formula & space group & functional & result & observed \\
\hline
AgCoZn$_6$ & Pmm2 & r²SCAN & energy above hull 58 meV/atom; cohesive energy 2.06 eV/atom; states at Fermi level 0.33 per eV per atom; unenhanced Sommerfeld coefficient 6.16 mJ/(mol K²); density 8.40 g/cm³ & - \\
ScCoRhIn & F-43m & r²SCAN & energy above hull 69 meV/atom; cohesive energy 4.70 eV/atom; states at Fermi level 0.33 per eV per atom; unenhanced Sommerfeld coefficient 3.08 mJ/(mol K²); density 8.38 g/cm³ & - \\
Ni$_4$Si$_2$Zr$_3$ & P$\bar{6}$2m & r²SCAN & energy above hull 72 meV/atom; cohesive energy 5.70 eV/atom; states at Fermi level 0.89 per eV per atom; unenhanced Sommerfeld coefficient 18.90 mJ/(mol K²); density 7.07 g/cm³ & - \\
Np$_2$RbS$_4$ & P2/m & r2SCAN+rVV10 & energy above hull 37 meV/atom; cohesive energy 5.17 eV/atom; states at Fermi level 0.20 per eV per atom; unenhanced Sommerfeld coefficient 3.22 mJ/(mol K²); density 5.13 g/cm³; formation energy with spin-orbit coupling -1.860 eV/atom & - \\
CoGa$_2$Ti$_8$ & Immm & r²SCAN & energy above hull 79 meV/atom; cohesive energy 4.60 eV/atom; states at Fermi level 0.59 per eV per atom; unenhanced Sommerfeld coefficient 15.4 mJ/(mol K²); density 5.43 g/cm³ & - \\
AlCNbTi & P$\bar{3}$m1 & r²SCAN & energy above hull 21 meV/atom; cohesive energy 6.28 eV/atom; states at Fermi level 0.26 per eV per atom; unenhanced Sommerfeld coefficient 2.48 mJ/(mol K²); density 5.25 g/cm³ & - \\
Ba$_2$MnCmO$_6$ & Fm$\bar{3}$m & r2SCAN+U & energy above hull 33 meV/atom; states at Fermi level 0.23 per eV per atom; unenhanced Sommerfeld coefficient 0.66 ×10⁻⁴ k_B/K per atom; density 7.87 g/cm³; net moment 9 μB per formula unit; formation energy with spin-orbit coupling -2.839 eV/atom & - \\
InPRu$_2$ & Pmmn & r²SCAN & energy above hull 0.0 meV/atom; cohesive energy 5.04 eV/atom; states at Fermi level 0.47 per eV per atom; unenhanced Sommerfeld coefficient 4.44 mJ/(mol K²); density 9.07 g/cm³ & - \\
Al$_5$Ru$_6$Ti & Cmmm & r²SCAN & energy above hull 0.0 meV/atom; cohesive energy 5.80 eV/atom; states at Fermi level 0.75 per eV per atom; unenhanced Sommerfeld coefficient 21.1 mJ/(mol K²); density 8.12 g/cm³ & - \\
FrCm$_2$Cl$_8$ & Cmmm & r2SCAN+rVV10 & energy above hull 18 meV/atom; states at Fermi level 0.04 per eV per atom; unenhanced Sommerfeld coefficient 0.12 ×10⁻⁴ k_B/K per atom; density 5.35 g/cm³; net moment 0.00 μB per formula unit; formation energy with spin-orbit coupling -2.337 eV/atom & - \\
AgC$_2$GaV$_4$ & P$\bar{6}$m2 & r²SCAN & energy above hull 76 meV/atom; cohesive energy 5.38 eV/atom; states at Fermi level 0.50 per eV per atom; unenhanced Sommerfeld coefficient 9.52 mJ/(mol K²); density 6.93 g/cm³ & - \\
HfSnTa & I4/mmm & r²SCAN & energy above hull 11 meV/atom; cohesive energy 6.15 eV/atom; states at Fermi level 0.43 per eV per atom; unenhanced Sommerfeld coefficient 3.00 mJ/(mol K²); density 12.73 g/cm³; formation energy with spin-orbit coupling -0.292 eV/atom & - \\
β-LiSn & - & r²SCAN & energy above hull 0.0 meV/atom; cohesive energy 2.75 eV/atom; states at Fermi level 0.24 per eV per atom; unenhanced Sommerfeld coefficient 1.12 mJ/(mol K²); density 4.94 g/cm³; formation energy with spin-orbit coupling -0.329 eV/atom & LiSn (ζ): formation enthalpy -70.2 kJ/mol \\
La$_8$NP$_3$Te$_4$ & R$\bar{3}$m & r2SCAN+rVV10 & energy above hull 62 meV/atom; cohesive energy 5.52 eV/atom; states at Fermi level 0.40 per eV per atom; unenhanced Sommerfeld coefficient 14.9 mJ/(mol K²); density 6.15 g/cm³; formation energy with spin-orbit coupling -1.810 eV/atom & - \\
SeV$_2$ & P4/nmm & r2SCAN+rVV10 & energy above hull 172 meV/atom; cohesive energy 4.73 eV/atom; states at Fermi level 0.51 per eV per atom; unenhanced Sommerfeld coefficient 3.57 mJ/(mol K²); density 6.30 g/cm³ & - \\
Ba$_4$Hg$_3$Tl & I4/mmm & r²SCAN & energy above hull 1 meV/atom; cohesive energy 2.03 eV/atom; states at Fermi level 0.70 per eV per atom; unenhanced Sommerfeld coefficient 13.20 mJ/(mol K²); density 7.65 g/cm³; formation energy with spin-orbit coupling -0.631 eV/atom & - \\